DFT results

antifluorite ORb₂ in Fm-3m
functional: r2SCAN
conventional cell volume: 308.8 Å³
number of atoms in the cell: 12
volume per atom: 25.73 Å³

BaGeHIn in R-3m
functional: r²SCAN+rVV10
conventional cell volume (hexagonal axes, Z = 6): 608.6 Å³

CaIrRh in Imma
functional: r2SCAN
conventional cell volume (12 atoms): 212.1 Å³

As₃Ga₂In₄P₃ in Cm
functional: LDA
conventional cell volume (Z = 2): 584.6 Å³
volume per atom: 24.36 Å³

AlInN₃Y in P3m1
functional: PBEsol
conventional cell volume (6 atoms): 70.43 Å³

Ca₂CdSe₄Zn in Amm2
functional: r2SCAN
conventional cell volume: 483.2 Å³
number of formula units Z: 2

S₃TeW₂ in P2/m
functional: r²SCAN+D3(BJ)-ATM+SOC
conventional cell volume: 240.3 Å³
number of atoms in the cell: 12
volume per atom: 20.03 Å³

GaLuO in P-3
functional: r2SCAN
conventional cell volume (Z = 24): 1134 Å³
volume per atom: 15.75 Å³

Li₃Ni₈Tm in R3m
functional: r2SCAN
conventional cell volume (hexagonal axes): 452.5 Å³
number of formula units Z: 3

BrInSb₂Se₄ in C2/m
functional: PBE+D3(BJ)
conventional cell volume: 863.2 Å³
number of formula units Z: 4

Co₂HfSi₂ in I4/mmm
functional: PBE
conventional cell volume: 133.8 Å³
number of atoms in the cell: 10

Ge₃O₈Si in Immm
functional: PBE
conventional cell volume: 223.4 Å³
number of formula units Z: 2
volume per atom: 9.308 Å³